With PBEsol+U, we obtain for HfTiO4 (space group I-4m2) a volume of the unit cell of 152.9 Å³ and a number of atoms in the cell of 12.

With r2SCAN meta-GGA, we obtain for fcc Al a unit-cell volume (4 atoms) of 63.48 Å³.